First-principles data

K2RbAgOI2 (I4mm, no. 107) by PET-MAD-S 1.6 (machine-learned potential) => volume 34.4 Å³ per atom